Calculated properties

Ru7Hf4Ge6 in Im-3m was studied in DFT-r2SCAN, where its energy above hull equals 22 meV/atom, its cohesive energy equals 6.11 eV/atom, its states at Fermi level equals 0.13 per eV per atom, its unenhanced Sommerfeld coefficient equals 5.3 mJ/(mol K²), its density equals 11.59 g/cm³ and its formation energy with spin-orbit coupling equals -0.650 eV/atom.
Within DFT-r2SCAN, NiSr3C4 in C2/m is found to have an energy above hull of 25 meV/atom, a cohesive energy of 5.21 eV/atom, a states at Fermi level of 0.36 per eV per atom, an unenhanced Sommerfeld coefficient of 6.72 mJ/(mol K²) and a density of 4.25 g/cm³.